First-principles data

When rhombohedral BiScO₃ (bismuth scandate) (#161) is calculated with DFT-PBEsol, the mean linear thermal expansion coefficient at 300 K is 6.865 10⁻⁶/K, the mean Grüneisen parameter at 300 K is 0.856, the heat capacity at constant pressure at 300 K is 103.80 J/(mol K) and the entropy at 298.15 K is 117.85 J/(mol K).
We ran DFT (r2SCAN) on orthorhombic Al₄CO₄ (aluminum tetraoxycarbide) (#36) and found that its isochoric heat capacity (50 K) is 8.1 J/(mol K), its isochoric heat capacity (100 K) is 37.8 J/(mol K), its isochoric heat capacity (200 K) is 98.1 J/(mol K), its isochoric heat capacity (298 K) is 141.3 J/(mol K), its isochoric heat capacity (600 K) is 196.2 J/(mol K) and its isochoric heat capacity (1000 K) is 213.3 J/(mol K).
We ran PBEsol+DMFT on Ta2Nb5 (R-3m) and found that its electronic heat capacity coefficient γ is 26.131 mJ/(mol K²).
When orthorhombic NiZn₂ (#63) is calculated with r2SCAN, quasi-harmonic to first order, at constant pressure, with the electrons' part, if any, the heat capacity at constant pressure at 300 K by r2SCAN is 73.8 J/(mol K).
When monoclinic Ta₂Rh₃Pt₄ (#12) is calculated with DFT (r2SCAN), the energy above hull is 71 meV/atom, the cohesive energy is 6.71 eV/atom, the states at Fermi level is 1.03 per eV per atom, the unenhanced Sommerfeld coefficient is 21.87 mJ/(mol K²), the density is 17.75 g/cm³ and the formation energy with spin-orbit coupling is -0.604 eV/atom.
When hexagonal CoAlB (#189) is calculated with PET-MAD, harmonic, on a structure that the potential relaxed and DFT didn't, the ratio of the lowest phonon gap's upper edge to its lower (1 if there is no gap) by a learned potential is 1.18, the zero-point energy by a learned potential is 68.4 meV per atom and the vibrational entropy at 298 K by a learned potential is 49.2 J/(mol K).
We ran DFT (r2SCAN) on hexagonal La₂Ag₂GeSi (#187) and found that its energy above hull is 4 meV/atom, its cohesive energy is 4.36 eV/atom, its states at Fermi level is 0.13 per eV per atom, its unenhanced Sommerfeld coefficient is 1.86 mJ/(mol K²) and its density is 6.87 g/cm³.
When orthorhombic BaSrPdF₆ (#41) is calculated with DFT (r2SCAN), the isochoric heat capacity (50 K) is 53.1 J/(mol K), the isochoric heat capacity (100 K) is 117.0 J/(mol K), the isochoric heat capacity (200 K) is 177.3 J/(mol K), the isochoric heat capacity (298 K) is 199.8 J/(mol K), the isochoric heat capacity (600 K) is 217.8 J/(mol K) and the isochoric heat capacity (1000 K) is 222.3 J/(mol K).
We ran DFT (r2SCAN) on orthorhombic PdAg₃ (#59) and found that its energy above hull is 10 meV/atom, its cohesive energy is 3.24 eV/atom, its states at Fermi level is 0.25 per eV per atom, its unenhanced Sommerfeld coefficient is 2.32 mJ/(mol K²) and its density is 10.73 g/cm³.
When monoclinic Ba₂Sn₃Ge₂ (#12) is calculated with DFT (r2SCAN), the energy above hull is 82 meV/atom, the cohesive energy is 3.59 eV/atom, the states at Fermi level is 0.30 per eV per atom, the unenhanced Sommerfeld coefficient is 4.97 mJ/(mol K²), the density is 5.83 g/cm³ and the formation energy with spin-orbit coupling is -0.501 eV/atom.
We ran DFT (r2SCAN) on orthorhombic SrAu₅Zn₂ (#71) and found that its energy above hull is 74 meV/atom, its cohesive energy is 3.11 eV/atom, its states at Fermi level is 0.33 per eV per atom, its unenhanced Sommerfeld coefficient is 6.16 mJ/(mol K²), its density is 12.46 g/cm³ and its formation energy with spin-orbit coupling is -0.378 eV/atom.
When Li3RuO4 (P2/c) is calculated with DFT (r2SCAN), the vibrational entropy (100 K) is 20.8 J/(mol K), the vibrational entropy (200 K) is 75.2 J/(mol K), the vibrational entropy (298 K) is 128.8 J/(mol K), the vibrational entropy (600 K) is 248.0 J/(mol K) and the vibrational entropy (1000 K) is 344.8 J/(mol K).
When hexagonal Y₂Au₃Al₆ (#189) is calculated with DFT (r2SCAN), the energy above hull is 33 meV/atom, the cohesive energy is 4.30 eV/atom, the states at Fermi level is 0.48 per eV per atom, the unenhanced Sommerfeld coefficient is 12.4 mJ/(mol K²), the density is 7.13 g/cm³ and the formation energy with spin-orbit coupling is -0.690 eV/atom.
When tetragonal K₄PtO₄ (#87) is calculated with DFT (r2SCAN), the cohesive energy is 3.54 eV/atom, the states at Fermi level is 0.57 per eV per atom, the unenhanced Sommerfeld coefficient is 12.15 mJ/(mol K²), the density is 4.25 g/cm³ and the formation energy with spin-orbit coupling is -1.282 eV/atom.
When orthorhombic MoPtAu (#65) is calculated with PBEsol+DMFT, the electronic heat capacity coefficient γ is 5.682 mJ/(mol K²).
When hexagonal Ta₆FeSb₂ (#189) is calculated with PBEsol+DMFT, the electronic heat capacity coefficient γ is 13.212 mJ/(mol K²).